DFT results

Formula  Space group  Method  Remark  Result
TaSbO4  C2/c  r2SCAN  -  total magnetic moment 0.00 μB per formula unit
Li4Mn3VS8 (lithium manganese vanadium sulfide)  R-3m  r2SCAN  -  magnetic moment per formula unit 14.00 μB
TiCrSi2 (titanium chromium silicide)  Pnma  r2SCAN  -  total magnetic moment 0.00 μB per formula unit
Pt3CrS4O16  P-1  r2SCAN  the magnetic order is undecided  net moment 4.00 μB/formula unit
CaNiGe (calcium nickel germanide)  P4/nmm  r2SCAN  -  magnetic moment 0.00 μB/formula unit
LiBaTaO4 (lithium barium tantalum oxide)  I-4  HSE06  -  total spin moment per formula unit 0.00 μB
AlFe3GeSi2  Pmma  r2SCAN  -  net moment 0.00 μB/formula unit
Ni6Pd2Pt intermetallic  P42/mnm  r2SCAN  -  total magnetic moment 5.84 μB per formula unit
La2FeBiO6 (lanthanum iron bismuth oxide)  R-3  revPBE  not the ground state  magnetic moment 5.0 μB/formula unit
LuNiP  P63/mmc  r2SCAN  -  net moment 0.00 μB/formula unit
Sb2SiO5  C2/c  PBEsol  -  total spin moment per formula unit 0.00 μB
S4N2  P42nm  r2SCAN+D4  -  total spin moment per formula unit 0.00 μB
OsGe (osmium germanide)  P213  r2SCAN  -  total magnetic moment 0.00 μB per formula unit
PbCs2SF2  Pmn21  r2SCAN  -  net moment 0.00 μB/formula unit
La2MoFeSi2 (lanthanum molybdenum iron silicide)  P-4m2  PBEsol  another spin order may be lower  total magnetic moment 2.01 μB per formula unit
Ti6Ga2C (titanium gallium carbide)  P4/mmm  r2SCAN  -  magnetic moment 0.00 μB/formula unit